At the r²SCAN level, the Y-Cd compound YCd3 in Cmcm, no. 63 shows a plasma frequency ω_p of 4.7 eV, an rms Fermi velocity √⟨v_F²⟩ of 0.67 ×10⁶ m/s, an ω_log of 9.7 meV, a root-mean-square phonon energy ħω_2 weighted by electron–phonon coupling of 12 meV, a λ⟨ω²⟩ of 48 meV² and a phonon energy ħω where cumulative λ(ω) reaches λ/2 of 9.5 meV.

At the r²SCAN level, Sc2InN (scandium indium nitride) in P63/mmc, no. 194 shows a plasma frequency along the a axis of 5.1 eV and a Drude plasma energy ħω_p in the c direction of 2.2 eV.

At the PBEsol + spin-orbit coupling level, anti-Th3P4-type La4Sb3 shows a plasma frequency ω_p of 2.0 eV, an rms Fermi velocity √⟨v_F²⟩ of 0.20 ×10⁶ m/s, an ω_log of 10 meV, a root-mean-square phonon energy ħω_2 weighted by electron–phonon coupling of 11 meV, a λ⟨ω²⟩ of 71 meV² and a phonon energy ħω where cumulative λ(ω) reaches λ/2 of 10 meV.

At the PBEsol + spin-orbit coupling level, Sb2Te in Cmcm shows a plasma frequency ω_p of 7.4 eV, an rms Fermi velocity √⟨v_F²⟩ of 1.05 ×10⁶ m/s, an ω_log of 8.3 meV, a root-mean-square phonon energy ħω_2 weighted by electron–phonon coupling of 10 meV, a λ⟨ω²⟩ of 88 meV² and a phonon energy ħω where cumulative λ(ω) reaches λ/2 of 10 meV.

At the r²SCAN level, Cu4Si (copper silicide) in I4/m, no. 87 shows a plasma frequency ω_p of 7.5 eV, an rms Fermi velocity √⟨v_F²⟩ of 0.98 ×10⁶ m/s, an ω_log of 19 meV, a root-mean-square phonon energy ħω_2 weighted by electron–phonon coupling of 23 meV, a λ⟨ω²⟩ of 140 meV² and a phonon energy ħω where cumulative λ(ω) reaches λ/2 of 19 meV.

According to r²SCAN, Nb4GaSnC2 (niobium gallium tin carbide) in P-6m2, no. 187 has a plasma frequency along the a axis of 5.6 eV and a Drude plasma energy ħω_p in the c direction of 2.6 eV.

At the r²SCAN level, LiNb2O5 (lithium niobium oxide) in Cmcm, no. 63 shows a plasma frequency along the a axis of 3.2 eV, a plasma energy ħω_p in the b direction of 0.25 eV and a Drude plasma energy ħω_p in the c direction of 0.72 eV.

At the PBEsol + spin-orbit coupling level, MgPt5P (magnesium platinum phosphide) in P4/mmm, no. 123 shows a plasma frequency ω_p of 3.8 eV, an rms Fermi velocity √⟨v_F²⟩ of 0.44 ×10⁶ m/s, a density of states at the Fermi level for both spins of 0.45 per eV per atom, an electron-phonon coupling parameter λ_ep of 0.25, an electron-phonon coupling parameter for transport of 0.26 and a phonon energy at which the cumulative transport electron-phonon coupling reaches half its total of 12 meV.

According to r²SCAN, CaNiSi2 (calcium nickel silicide) in Cmcm, no. 63 has a plasma frequency along the a axis of 5.2 eV, a plasma energy ħω_p in the b direction of 4.1 eV and a Drude plasma energy ħω_p in the c direction of 5.7 eV.

According to PBEsol + spin-orbit coupling, Pd3Te2 in R32 has a plasma frequency ω_p of 3.7 eV, an rms Fermi velocity √⟨v_F²⟩ of 0.58 ×10⁶ m/s, a density of states at the Fermi level for both spins of 0.32 per eV per atom, an electron-phonon coupling parameter λ_ep of 0.18, an electron-phonon coupling parameter for transport of 0.19 and a phonon energy at which the cumulative transport electron-phonon coupling reaches half its total of 14 meV.

At the PBEsol + spin-orbit coupling level, TaMoC (tantalum molybdenum carbide) in P4/nmm, no. 129 shows a plasma frequency along the a axis of 6.0 eV and a Drude plasma energy ħω_p in the c direction of 5.5 eV.

At the r²SCAN level, C15 LaRh2 in Fd-3m shows a plasma frequency ω_p of 3.7 eV, an rms Fermi velocity √⟨v_F²⟩ of 0.48 ×10⁶ m/s, an ω_log of 12 meV, a root-mean-square phonon energy ħω_2 weighted by electron–phonon coupling of 14 meV, a λ⟨ω²⟩ of 61 meV² and a phonon energy ħω where cumulative λ(ω) reaches λ/2 of 13 meV.